First-principles data

Compound & Symmetry & Theory & Remark & Result \\
\hline
monoclinic FePSe & P2$_{1}$/c & r2SCAN + SOC & The undoped crystal's own electrons and holes change the coefficient by 10 μV/K or more up to 10¹⁸ per cm³ at 300 K, up to 10²⁰ at 600 K and up to 10²⁰ at 900 K, and the second set's often at heavier doping and lower temperature too. Those values, of which some even have their sign reversed, hang on the gap, and on giving electrons and holes the same relaxation time. r2SCAN usually makes a gap too narrow. HSE06 gives these bands a gap of 0.94 eV & undoped conductivity over relaxation time (best conducting, 300 K) 0.014 ×10¹⁸ per Ω m s; undoped conductivity over relaxation time (best conducting, 600 K) 0.55 ×10¹⁸ per Ω m s; undoped conductivity over relaxation time (best conducting, 900 K) 2.3 ×10¹⁸ per Ω m s; undoped conductivity over relaxation time (second, 300 K) 0.0060 ×10¹⁸ per Ω m s; undoped conductivity over relaxation time (second, 600 K) 0.26 ×10¹⁸ per Ω m s; undoped conductivity over relaxation time (second, 900 K) 1.3 ×10¹⁸ per Ω m s \\
hexagonal MoZnN$_{2}$ & P6$_{3}$mc & HSE06 + SOC & - & undoped conductivity over relaxation time (a, 300 K) 5.8e-05 ×10¹⁸ per Ω m s; undoped conductivity over relaxation time (a, 600 K) 0.030 ×10¹⁸ per Ω m s; undoped conductivity over relaxation time (a, 900 K) 0.31 ×10¹⁸ per Ω m s; undoped conductivity over relaxation time (c, 300 K) 9.7e-05 ×10¹⁸ per Ω m s; undoped conductivity over relaxation time (c, 600 K) 0.049 ×10¹⁸ per Ω m s; undoped conductivity over relaxation time (c, 900 K) 0.51 ×10¹⁸ per Ω m s \\
tetragonal GaInCu$_{2}$Se$_{4}$ & I$\bar{4}$ & r2SCAN + SOC & The undoped crystal's own electrons and holes change the coefficient by 10 μV/K or more up to 10¹⁹ per cm³ at 600 K and up to 10²⁰ at 900 K, and the second set's often at heavier doping and lower temperature too. Those values, of which some even have their sign reversed, hang on the gap, and on giving electrons and holes the same relaxation time. r2SCAN usually makes a gap too narrow. HSE06 gives these bands a gap of 1.03 eV & undoped conductivity over relaxation time (300 K) 0.0071 ×10¹⁸ per Ω m s; undoped conductivity over relaxation time (600 K) 0.27 ×10¹⁸ per Ω m s; undoped conductivity over relaxation time (900 K) 1.1 ×10¹⁸ per Ω m s \\
Ta2Co2AlSb & I-42d & r2SCAN + SOC & The undoped crystal's own electrons and holes change the coefficient by 10 μV/K or more up to 10¹⁹ per cm³ at 900 K, and the second set's often at heavier doping and lower temperature too. Those values hang on the gap, and on giving electrons and holes the same relaxation time. HSE06 gives these bands a gap of 1.31 eV & undoped conductivity over relaxation time (600 K) 0.00032 ×10¹⁸ per Ω m s; undoped conductivity over relaxation time (900 K) 0.020 ×10¹⁸ per Ω m s \\